## PdF4 (palladium tetrafluoride) (space group Fdd2)
r²SCAN results
Kurtz–Perry effective second-harmonic generation coefficient dKP: 21.0 pm/V
maximum SHG coefficient d for parallel pump and harmonic polarizations: 28.1 pm/V
Miller's delta: 0.750 pm/V

## Cs2CrS3 (space group Cmce)
r2SCAN + spin-orbit coupling results
Cr orbital magnetic moment (spin quantization axis along b): -0.028 μ_B
orbital moment of Cr for a-axis magnetisation: -0.022 μ_B

## SZr2 (space group Pnnm)
r²SCAN results
average self-force constant of Zr: 163 N/m
average self-force constant of S: 148 N/m

## CaO6Y2Zr (space group R3), antisite Y on the Zr sublattice
HSE results
remark: further charges may be stable
transition level ε(1+/0) measured from the VBM: 0.10 eV
transition level ε(1+/0) measured down from the CBM: 6.13 eV
transition level ε(0/1-) measured from the VBM: 0.81 eV
transition level ε(0/1-) measured down from the CBM: 5.42 eV

## Al3Ga2P5(11-20) slab (space group R3m), 5.8 Å film
HSEsol results
theoretical lowest direct bandgap: 1.129 eV

## BaLaF5 (space group C2/c)
HSE results
theoretical smallest direct gap: 9.32 eV
theoretical E_gap with SO coupling: 9.25 eV

## LaMnF5 (space group C2/c)
r2SCAN+U results
cell volume per atom: 17.3 A^3/atom

## Br5PSr4 (space group C2/m)
r2SCAN+rVV10 shifted to the HSE06 gap results
refractive index at 589 nm normal to the ab plane: 1.98
refractive index along the a axis at 589 nm: 2.01
nb(589 nm): 2.04